compound & space group & functional & result \\
\hline
Hf$_{3}$O$_{8}$Si & Amm2, orthorhombic & DFT-PBEsol & unit cell volume 251.4 Å³; number of formula units Z 2; volume per atom 10.48 Å³ \\
AlNiRuTa & F$\bar{4}$3m, cubic & DFT (LDA) & unit cell volume 217.7 Å³; number of atoms in the cell 16 \\
MgPd$_{5}$Rh$_{4}$Ti$_{2}$ & P4/mmm, tetragonal & DFT-r2SCAN & unit cell volume (12 atoms) 174.1 Å³; volume per atom 14.51 Å³ \\
AlMnRuV & F$\bar{4}$3m, cubic & DFT-r2SCAN & unit cell volume (Z = 4) 207.0 Å³; volume per atom 12.94 Å³ \\
Ni$_{3}$Y$_{4}$Zn & Pmm2, orthorhombic & DFT-r2SCAN & unit cell volume 166.6 Å³; number of atoms in the cell 8; volume per atom 20.82 Å³ \\
HfPdSe$_{4}$ & P2/m, monoclinic & rev-vdW-DF2 & unit cell volume 140.4 Å³; number of formula units Z 1 \\
Ba2SrIn & P4/mmm & mBEEF & unit cell volume (Z = 1) 203.5 Å³ \\
nickel tantalate & P321, trigonal & r²SCAN+U & unit cell volume 295.9 Å³; number of atoms in the cell 27 \\